We ran r2SCAN+U on CrZrF₆ in I4/mmm, no. 139 and found that its convex hull distance ΔE_hull is 37 meV per atom and its density ρ is 3.06 g/cm3.
We ran r²SCAN on Mg2SnS4 in Pnma (at 300 K) and found that its κL along a in a single 100 nm grain is 1.4 W/(m·K), its b-axis lattice thermal conductivity of a single 100 nm grain is 2.1 W/(m·K) and its κL ∥ c (within one 100 nm grain) is 2.3 W/(m·K).
When YSc2GaC in P4/mmm is calculated with r²SCAN, the EFG Vzz (Y) is -19.3 ×10²¹ V/m², the Y-site field-gradient asymmetry parameter is 0.00, the EFG Vzz (Sc) is -11.9 ×10²¹ V/m², the Sc-site field-gradient asymmetry parameter is 0.01, the magnitude of the Sc quadrupole coupling constant is 63.5 MHz and the Sc NQR frequency ν_NQR (highest line) is 13.6 MHz.
We ran HSE on YNbO4 in P2/c (+2.4% uniaxial strain along [100]) (remark: without LO-TO splitting) and found that its highest Γ-point phonon frequency is 814 1/cm. Experimentally, unstrained YNbO4 (M fergusonite (monoclinic), C2/c) has a highest zone-centre phonon of 815 cm⁻¹ (powder, Raman-active modes only, Raman spectroscopy).
When interstitial oxygen in Y₄Zr₃O₁₂ in P-1, no. 2 is calculated with r2SCAN with HSE06 band edges, the E_ZPL (electron capture, initial charge +1) is 4.89 eV, the relaxation energy for electron capture in charge state +1 is 1.09 eV, the average phonon energy for electron capture in charge state +1 is 57 meV, the S (Huang–Rhys, lower bound) for e⁻ capture at q = +1 is 19.2, the classical activation energy for non-radiative electron capture by a centre of charge +1 is 3.33 eV and the emission peak energy for radiative electron capture in charge state +1 is 3.80 eV.
When MgPd₅P in P4/mmm, no. 123 is calculated with r²SCAN, the critical temperature Tc (Coulomb pseudopotential μ* = 0.10) is 0.00 K and the critical temperature Tc (Coulomb pseudopotential μ* = 0.16) is 0.00 K.
When CaMnCrO₄ in Pc, no. 7 is calculated with r2SCAN+U, the density ρ is 4.78 g/cm3 and the E_hull (compound itself excluded from the hull) is 31 meV per atom.
When W₂B in I4/mcm, no. 140 (+1.5% isotropic strain within the (110) plane) is calculated with GGA-PBEsol, the DOS within ~0.2 eV of EF is 0.569 states/eV per atom, the E_strained − E_unstrained is 10.19 meV per atom and the average in-plane stress (tensile positive) is 8.901 GPa.
When the (100) surface of TaW in Pm-3m (ending in Ta over W) is calculated with r²SCAN, the WF is 4.0 eV.
When P2₁/c molybdenum dioxide (10-1) on a R-3m bismuth telluride (0001) substrate is calculated with r2SCAN+rVV10 (remark: this method failed a lab check: work of separation), the ideal work of separation is 0.22 J/m^2.
We ran HSE on Mg on Hf's site next to a vacancy of O in monoclinic HfO2 in P21/c (remark: at or just beyond a band edge in HSE06) and found that its ε(3-/2-) − Ev is 5.77 eV and its Ec − ε(3-/2-) is -0.09 eV.
We ran r²SCAN on BaB2O4 in R3c and found that its powder SHG coefficient is 1.70 pm/V, its largest second-harmonic generation d coefficient for all-parallel polarisations is 2.46 pm/V and its Miller's ratio is 0.351 pm/V.
When p-type conduction in TbN in Fm-3m, no. 225 is calculated with r2SCAN + spin-orbit coupling (remark: The undoped crystal's own electrons and holes change the coefficient by 10 μV/K or more up to 10¹⁹ per cm³ at 600 K and up to 10²⁰ at 900 K, and the second set's often at heavier doping and lower temperature too. Those values, of which some even have their sign reversed, hang on the gap, and on giving electrons and holes the same relaxation time. r2SCAN usually makes a gap too narrow. In the DFT code and without spin-orbit coupling, HSE06 gives these bands a gap of 0.79 eV), the peak thermoelectric power factor per relaxation time at 300 K is 19 ×10¹⁰ W/(m K² s), the peak thermoelectric power factor per relaxation time at 600 K is 68 ×10¹⁰ W/(m K² s) and the peak thermoelectric power factor per relaxation time at 900 K is 130 ×10¹⁰ W/(m K² s).
When Cmcm ScSi(001) on P41212 TeO2(100) is calculated with r2SCAN+rVV10 (remark: this method failed a lab check: work of separation), the ideal work of separation is 2.32 J/m^2.
We ran GGA-PBEsol on ordered Cs₀.₇₅Rb₀.₂₅Cl in Cmmm, no. 65 (remark: without LO-TO splitting) and found that its highest Γ-point phonon frequency is 142 1/cm.
We ran r²SCAN on Rb₃Cd₄ in Cmcm, no. 63 and found that its ωp,mid/ωp,max (principal values) is 0.87, its solar absorptance of a flat surface is 41 %, its luminous transmittance in daylight (10 nm film) is 49 %, its negative of the ratio of the real to the imaginary part of the permittivity at 633 nm is 0.47, its reflectance (633 nm) is 52 % and its reflectance difference between polarizations at 633 nm is 26 points.